Computed values

With SevenNet-0 (machine-learned potential), we obtain for C1 Mo3 N1 Ti1 (Imm2, no. 44) a lowest optical phonon frequency at Γ (imaginary shown as negative) of 93.90 1/cm. With hybrid DFT (HSE06), we obtain for Ca1 Eu2 Te3 (P-3m1, no. 164) a calculated smallest direct band-gap energy Eg,dir of 1.52 eV.